With r²SCAN, we obtain for HfTi3Pd12 (P4/mmm) a permittivity at 633 nm (ε1) of 11 and a permittivity at 633 nm (ε2) of 50.
Calculations on BCuSc (Cmcm) with r²SCAN yield a permittivity at 633 nm (ε1) of 8.7 and a permittivity at 633 nm (ε2) of 17.
Calculations on InNbZr2 (P4/mmm) with r²SCAN yield a permittivity at 633 nm (ε1) of 5.5 and a permittivity at 633 nm (ε2) of 17.
With r²SCAN, we obtain for Al2Ge2La3 (C2/m) a permittivity at 633 nm (ε1) of 5.2 and a permittivity at 633 nm (ε2) of 19.
Calculations on AuCu6Pt (P4/mmm) with r²SCAN yield a permittivity at 633 nm (ε1) of -13 and a permittivity at 633 nm (ε2) of 15.
Calculations on CuIr4La2Sn3 (P-4m2) with r²SCAN yield a permittivity at 633 nm (ε1) of -2.1 and a permittivity at 633 nm (ε2) of 18.
With r2SCAN+rVV10, we obtain for La6P2SbSe3 (C2/m) a permittivity at 633 nm (ε1) of 6.1 and a permittivity at 633 nm (ε2) of 2.2.
Calculations on Ru3Ir5 (Pmm2) with r²SCAN yield a permittivity at 633 nm (ε1) of -2.5 and a permittivity at 633 nm (ε2) of 38.
With r²SCAN, we obtain for Ti3Ni4Ga (P4/mmm) a permittivity at 633 nm (ε1) of 9.7 and a permittivity at 633 nm (ε2) of 14.
Calculations on Ca3Rh4Ga4 (I-43m) with r²SCAN yield a permittivity at 633 nm (ε1) of -6.8 and a permittivity at 633 nm (ε2) of 18.
With r²SCAN, we obtain for AlTi6Zn (P4/mmm) a permittivity at 633 nm (ε1) of -2.4 and a permittivity at 633 nm (ε2) of 21.
With r²SCAN, we obtain for As4Ni6Y (P-6m2) a permittivity at 633 nm (ε1) of 2.4 and a permittivity at 633 nm (ε2) of 14.